Calculations on Au2CdCe [Fm-3m] with r²SCAN yield a mean Bader basin volume (Ce) of 19.5 Å³, a mean Bader basin volume (Au) of 25.4 Å³ and a mean Bader basin volume (Cd) of 19.7 Å³. With r²SCAN, we obtain for Hf8In [I4/mmm] a mean Bader basin volume (Hf) of 21.4 Å³ and a mean Bader basin volume (In) of 27.8 Å³. With r²SCAN, we obtain for BrCa3H5 [Cmcm] a mean Bader basin volume (Ca) of 13.3 Å³, a mean Bader basin volume (H) of 10.8 Å³ and a mean Bader basin volume (Br) of 33.1 Å³. Calculations on Cl7Ga3Hf [Cm] with r²SCAN+rVV10 yield a mean Bader basin volume (Ga) of 24.3 Å³, a mean Bader basin volume (Hf) of 11.5 Å³ and a mean Bader basin volume (Cl) of 29.8 Å³. Calculations on Br3Cu [P-1] with r²SCAN+rVV10 yield a mean Bader basin volume (Cu) of 12.2 Å³ and a mean Bader basin volume (Br) of 31.4 Å³. Calculations on La2PH3 [P-3m1] with r²SCAN yield a mean Bader basin volume (La) of 20.8 Å³, a mean Bader basin volume (P) of 29.7 Å³ and a mean Bader basin volume (H) of 9.0 Å³. With r²SCAN+rVV10, we obtain for PbRa4Se5 [I4] a mean Bader basin volume (Ra) of 33.0 Å³, a mean Bader basin volume (Pb) of 30.2 Å³ and a mean Bader basin volume (Se) of 42.8 Å³. With r²SCAN, we obtain for Ba3MgZn2 [P4/mmm] a mean Bader basin volume (Ba) of 33.0 Å³, a mean Bader basin volume (Mg) of 43.8 Å³ and a mean Bader basin volume (Zn) of 37.9 Å³. With r²SCAN, we obtain for As2MgO4 [P4_2/mbc] a mean Bader basin volume (Mg) of 4.4 Å³, a mean Bader basin volume (As) of 18.7 Å³ and a mean Bader basin volume (O) of 14.0 Å³. With r²SCAN, we obtain for Pt2YZn [R-3m] a mean Bader basin volume (Y) of 14.6 Å³, a mean Bader basin volume (Pt) of 24.0 Å³ and a mean Bader basin volume (Zn) of 12.8 Å³. With r²SCAN+rVV10, we obtain for Ba8Pd3P [R-3m] a mean Bader basin volume (Ba) of 47.7 Å³, a mean Bader basin volume (Pd) of 44.2 Å³ and a mean Bader basin volume (P) of 42.3 Å³. Calculations on O6PdRu2 [P321] with r²SCAN yield a mean Bader basin volume (Pd) of 11.1 Å³, a mean Bader basin volume (Ru) of 10.4 Å³ and a mean Bader basin volume (O) of 10.2 Å³.